{"compound": "N_Si at the A-type NiSi2/Si(111) interface", "system": "sheet concentration of 1.95×10¹⁴ atoms/cm²", "method": "hybrid DFT (HSE06)", "remark": "another sort of site lies lower; an idealized interface; the same calculation in r2SCAN failed its lab check", "ΦBn [eV]": 0.65, "hole Schottky barrier height [eV]": 0.50}
{"compound": "MnPt(001) [P4/mmm]/Ag2ZnSnS4(001) [I-42m]", "method": "r2SCAN+rVV10 with HSE06 band edges", "remark": "this method failed a lab check: a barrier's change between two metals on one substrate", "Schottky barrier Φn [eV]": -0.25, "Schottky barrier Φp [eV]": 1.58}
{"compound": "CuSe2(010) [Pnnm]/Rb2PbCl6(110) [Fm-3m]", "method": "r2SCAN+rVV10 with HSE06 band edges", "remark": "this method failed a lab check: a barrier's change between two metals on one substrate", "Schottky barrier Φn [eV]": 0.254, "Schottky barrier Φp [eV]": 2.02}
{"compound": "AgMg(110) on ZrO2(101) (tetragonal zirconia structure)", "method": "r2SCAN+rVV10 with HSE06 band edges", "Schottky barrier Φn [eV]": 1.10}
{"compound": "Mo2B on GaN(000-1)", "method": "r2SCAN with HSE06 band edges", "remark": "this method failed its lab check", "Schottky barrier Φn [eV]": 0.55, "Schottky barrier Φp [eV]": 2.60}
{"compound": "BeTe(110)/Sc3Si5 interface", "method": "r2SCAN with HSE06 band edges", "remark": "this method failed a lab check: a barrier's change between two contacts on one III–V crystal; this method failed a lab check: a barrier's change between two nitrides or other such compounds on Si or Ge", "Schottky barrier Φn [eV]": 1.30, "Schottky barrier Φp [eV]": 1.10}
{"compound": "TiRu(110) [Pm-3m]/YF3(010) [Pnma]", "method": "r2SCAN+rVV10 with HSE06 band edges", "remark": "this method failed a lab check: a barrier's change between two metals on one substrate", "Schottky barrier Φn [eV]": 3.24, "Schottky barrier Φp [eV]": 7.07}
{"compound": "NbP(001) [I41md]/Ag2GeO3(001) [P212121]", "method": "r2SCAN+rVV10 with HSE06 band edges", "remark": "this method failed a lab check: a barrier's change between two metals on one substrate", "Schottky barrier Φn [eV]": -0.0655, "Schottky barrier Φp [eV]": 1.30}
{"compound": "HfRu(110) [Pm-3m]/RbLaS2(10-14) [R-3m]", "method": "r2SCAN+rVV10 with HSE06 band edges", "remark": "this method failed a lab check: a barrier's change between two metals on one substrate", "Schottky barrier Φn [eV]": 0.48, "Schottky barrier Φp [eV]": 2.95}
{"compound": "YSi2(10-11) [P6/mmm]/SnO2(100) [P42/mnm]", "method": "r2SCAN+rVV10 with HSE06 band edges", "remark": "this method failed a lab check: a barrier's change between two metals on one substrate", "Schottky barrier Φn [eV]": -0.42, "Schottky barrier Φp [eV]": 3.28}
{"compound": "GaN(10-10)/Ta2Si interface", "method": "r2SCAN with HSE06 band edges", "remark": "this method failed its lab check", "Schottky barrier Φn [eV]": 0.73, "Schottky barrier Φp [eV]": 2.42}
{"compound": "boron replacing silicon at the interface between CoSi(001) and Si(001)", "system": "sheet concentration of 1.35×10¹⁴ atoms/cm²", "method": "DFT (r2SCAN)", "remark": "an idealized interface; this method failed its lab check", "ΦBn [eV]": 0.65, "hole Schottky barrier height [eV]": 0.12}
{"compound": "Ga2AsP(001)/Au interface", "method": "r2SCAN with HSE06 band edges", "remark": "this method failed a lab check: a barrier's change between two contacts on one III–V crystal; this method failed a lab check: a barrier's change between two nitrides or other such compounds on Si or Ge", "Schottky barrier Φn [eV]": 1.22, "Schottky barrier Φp [eV]": 0.59}
{"compound": "CdTe(110)/Ta interface", "method": "r2SCAN with HSE06 band edges", "remark": "this method failed a lab check: a barrier's change between two contacts on one III–V crystal; this method failed a lab check: a barrier's change between two nitrides or other such compounds on Si or Ge", "Schottky barrier Φn [eV]": -0.16, "Schottky barrier Φp [eV]": 1.40}
{"compound": "TiN(100) [Fm-3m]/NbFeSb(100) [F-43m]", "method": "r2SCAN+rVV10 with HSE06 band edges", "remark": "this method failed a lab check: a barrier's change between two metals on one substrate", "Schottky barrier Φn [eV]": 0.479, "Schottky barrier Φp [eV]": 0.777}
{"compound": "PrMg(100) [Pm-3m]/Cu2MgSiS4(010) [Pmn21]", "method": "r2SCAN+rVV10 with HSE06 band edges", "remark": "this method failed a lab check: a barrier's change between two metals on one substrate; 4f levels left out", "Schottky barrier Φn [eV]": 0.963, "Schottky barrier Φp [eV]": 2.14}
{"compound": "monolayer GaTe on Ti3C2Cl2", "method": "r2SCAN+rVV10 with HSE06 band edges", "remark": "this method failed a lab check: a barrier's change between two contacts, against spectra", "Schottky barrier Φn [eV]": 1.075, "Schottky barrier Φp [eV]": 1.048}
{"compound": "a-B2Hf2O7/InAs gate stack", "method": "r2SCAN with hybrid band edges", "remark": "a learned potential made the glass; this method failed its lab check", "conduction band offset (B2Hf2O7 relative to InAs) [eV]": 4.048, "valence band offset (hole barrier) [eV]": 3.04}
{"compound": "ZnO(000-1)/Ti3AlC2 interface", "method": "r2SCAN with HSE06 band edges", "remark": "this method failed its lab check", "Schottky barrier Φn [eV]": 0.06, "Schottky barrier Φp [eV]": 2.44}
{"compound": "MgAu(111) [Pm-3m]/La3TaO7(110) [Cmcm]", "method": "r2SCAN+rVV10 with HSE06 band edges", "remark": "this method failed a lab check: a barrier's change between two metals on one substrate", "Schottky barrier Φn [eV]": 1.36, "Schottky barrier Φp [eV]": 3.57}
{"compound": "BaNbO3(111) [Pm-3m]/GaF3(0001) [R-3c], fit 2", "method": "r2SCAN+rVV10 with HSE06 band edges", "remark": "this method failed a lab check: a barrier's change between two metals on one substrate", "Schottky barrier Φn [eV]": 1.02, "Schottky barrier Φp [eV]": 6.74}
{"compound": "Ni3Si(110) [Pm-3m]/MgNb2O6(010) [Pbcn]", "method": "r2SCAN+rVV10 with HSE06 band edges", "remark": "this method failed a lab check: a barrier's change between two metals on one substrate", "Schottky barrier Φn [eV]": 1.23, "Schottky barrier Φp [eV]": 3.95}
{"compound": "NbN(10-10) [P-6m2]/GeTe(11-20) [R3m]", "method": "r2SCAN+rVV10 with HSE06 band edges", "remark": "this method failed a lab check: a barrier's change between two metals on one substrate", "Schottky barrier Φn [eV]": 0.91}
{"compound": "NiSi(111) [Pnma]/InF3(10-14) [R-3c]", "method": "r2SCAN+rVV10 with HSE06 band edges", "remark": "this method failed a lab check: a barrier's change between two metals on one substrate", "Schottky barrier Φn [eV]": 0.655, "Schottky barrier Φp [eV]": 5.78}
{"compound": "AlP(110)/LaPd3 interface", "method": "r2SCAN with HSE06 band edges", "remark": "this method failed its lab check", "Schottky barrier Φn [eV]": 0.76, "Schottky barrier Φp [eV]": 1.50}
{"compound": "the interface of Pt2Si(001) on Si(001)", "method": "DFT (r2SCAN)", "remark": "an idealized interface; this method failed its lab check", "ΦBn [eV]": 0.17, "hole Schottky barrier height [eV]": 0.61}
{"compound": "TiN(100) [Fm-3m]/Rh2S3(100) [Pbcn]", "method": "r2SCAN+rVV10 with HSE06 band edges", "remark": "this method failed a lab check: a barrier's change between two metals on one substrate", "Schottky barrier Φn [eV]": 0.489, "Schottky barrier Φp [eV]": 0.655}
{"compound": "Ge(111)/IrO2 interface", "method": "r2SCAN with HSE06 band edges", "remark": "this method failed its lab check", "Schottky barrier Φn [eV]": 0.44, "Schottky barrier Φp [eV]": 0.22}
{"compound": "InP(100)/ScRh3 interface", "method": "r2SCAN with HSE06 band edges", "remark": "this method failed its lab check", "Schottky barrier Φn [eV]": 0.11, "Schottky barrier Φp [eV]": 1.23}
{"compound": "Ga2AsP(110)/Rh2Ge interface", "method": "r2SCAN with HSE06 band edges", "remark": "this method failed a lab check: a barrier's change between two contacts on one III–V crystal; this method failed a lab check: a barrier's change between two nitrides or other such compounds on Si or Ge", "Schottky barrier Φn [eV]": 1.06, "Schottky barrier Φp [eV]": 0.74}
{"compound": "Sb(0001) [R-3m]/GeTe(111) [Fm-3m]", "method": "r2SCAN+rVV10 with HSE06 band edges", "remark": "this method failed a lab check: a barrier's change between two metals on one substrate", "Schottky barrier Φn [eV]": 0.13, "Schottky barrier Φp [eV]": 0.15}
{"compound": "4H-SiC(000-1)/TiSb2 interface", "method": "r2SCAN with HSE06 band edges", "remark": "this method failed its lab check", "Schottky barrier Φn [eV]": 1.39, "Schottky barrier Φp [eV]": 1.74}